{"compound": "Pt₃SO₃", "space_group": "R-3c, rhombohedral", "method": "SevenNet-l3i5 (machine-learned potential)", "ΔEf [eV atom⁻¹]": -0.33}
{"compound": "SbAs₃Te₆", "space_group": "P2₁/m, monoclinic", "system": "no spin", "method": "r2SCAN+rVV10", "ΔEf [eV atom⁻¹]": -0.01}
{"compound": "Y₅Pd₂In₄", "space_group": "Pbam, orthorhombic", "method": "r²SCAN", "ΔEf [eV atom⁻¹]": -0.80}
{"compound": "AgCr₂BiF₈", "space_group": "I422, tetragonal", "method": "HSE06", "ΔEf [eV atom⁻¹]": -2.42}
{"compound": "Ti4S3O3", "space_group": "C2", "method": "MS-PBEl", "remark": "doubtful: it includes the strain energy of another functional's geometry", "ΔEf [eV atom⁻¹]": -1.94}
{"compound": "Hg2SnGeP4", "space_group": "I-4", "method": "r2SCAN+SOC", "ΔEf [eV atom⁻¹]": -0.03}
{"compound": "WAgGa₂", "space_group": "P4/mmm, tetragonal", "method": "LDA", "ΔEf [eV atom⁻¹]": 0.16}
{"compound": "Li₂PbZrF₈", "space_group": "I-4, tetragonal", "method": "r²SCAN", "ΔEf [eV atom⁻¹]": -3.40}
{"compound": "Zr4MnPd3", "space_group": "P4/mmm", "method": "r²SCAN", "ΔEf [eV atom⁻¹]": -0.46}
{"compound": "GdSnTaO₆", "space_group": "Pna2₁, orthorhombic", "method": "r²SCAN", "ΔEf [eV atom⁻¹]": -2.94}
{"compound": "InBO₂", "space_group": "P1, triclinic", "method": "r²SCAN", "ΔEf [eV atom⁻¹]": -1.89}
{"compound": "KNaNpO3", "space_group": "P21/m", "method": "r2SCAN+U", "ΔEf [eV atom⁻¹]": -2.60}
{"compound": "Ni₂GaGe₃", "space_group": "Pn-3m, cubic", "method": "r²SCAN", "ΔEf [eV atom⁻¹]": -0.19}
{"compound": "Lu₅Si₃O", "space_group": "I4/mcm, tetragonal", "method": "r²SCAN", "ΔEf [eV atom⁻¹]": -1.32}
{"compound": "LaZn4Pd", "space_group": "F-43m", "method": "r²SCAN", "ΔEf [eV atom⁻¹]": -0.33}
{"compound": "NiV2O6", "space_group": "C2/c", "method": "r2SCAN+U", "ΔEf [eV atom⁻¹]": -2.11}
{"compound": "Ca2IrO4", "space_group": "I4/mmm", "method": "RPA@r2SCAN", "ΔEf [eV atom⁻¹]": -2.06}
{"compound": "CsKInBi", "space_group": "R3m, rhombohedral", "method": "PET-OMAD-S (machine-learned potential)", "ΔEf [eV atom⁻¹]": -0.20}
{"compound": "Nb2Cr3Mo4", "space_group": "P-3m1", "method": "r²SCAN", "ΔEf [eV atom⁻¹]": 0.15}
{"compound": "Zn₂HgS₃", "space_group": "P1, triclinic", "method": "PET-OMat-S (machine-learned potential)", "ΔEf [eV atom⁻¹]": -0.42}
{"compound": "Hf2MoSnTe6S2", "space_group": "P2/m", "method": "rev-vdW-DF2", "ΔEf [eV atom⁻¹]": -0.57}
{"compound": "AlRe₃O₁₂", "space_group": "C2/c, monoclinic", "method": "r2SCANh", "ΔEf [eV atom⁻¹]": -1.88}
{"compound": "LiInGeF6", "space_group": "P312", "method": "r²SCAN", "ΔEf [eV atom⁻¹]": -2.64}
{"compound": "ScAl2N3", "space_group": "Immm", "method": "PET-OMat-S (machine-learned potential)", "ΔEf [eV atom⁻¹]": -1.41}
{"compound": "Ni₁₄GaAs", "space_group": "P4/mmm, tetragonal", "method": "r²SCAN", "ΔEf [eV atom⁻¹]": -0.08}
{"compound": "LiYF₄", "space_group": "I4₁/a, tetragonal", "method": "r²SCAN", "remark": "doubtful: it includes the strain energy of another functional's geometry", "ΔEf [eV atom⁻¹]": -4.05}
{"compound": "A15 Zr3Au", "space_group": "Pm-3n", "method": "OFR2", "ΔEf [eV atom⁻¹]": -0.37}
{"compound": "LuAu₂O₄", "space_group": "I4₁/a, tetragonal", "method": "N12", "remark": "doubtful: it includes the strain energy of another functional's geometry", "ΔEf [eV atom⁻¹]": -1.20}
{"compound": "Hf₂Zn₃In₃", "space_group": "Pmmm, orthorhombic", "method": "r²SCAN", "ΔEf [eV atom⁻¹]": -0.23}
{"compound": "RbUSe2", "space_group": "P63/mmc", "method": "r2SCAN+rVV10", "ΔEf [eV atom⁻¹]": -1.61}
{"compound": "NbNi₅Ga₄", "space_group": "P4/mmm, tetragonal", "method": "r²SCAN", "ΔEf [eV atom⁻¹]": -0.34}
{"compound": "CsLiHfF6", "space_group": "P-31c", "method": "r²SCAN", "ΔEf [eV atom⁻¹]": -3.68}